First-principles data

Ca7Mn(O2)8 [P1]
functional: r2SCAN0
cell volume per atom: 12 Å3/atom

LaZnAl [P-6m2]
functional: GGA-PBEsol
cell volume per atom: 23 Å3/atom